Within PBEsol, PdPtSi2 (space group P2_1) (remark: doubtful: it relaxed to a cell whose proportions differ from the given one's by over 8%) is found to have a unit-cell volume (Z = 2) of 117.8 Å³ and a volume per atom of 14.72 Å³.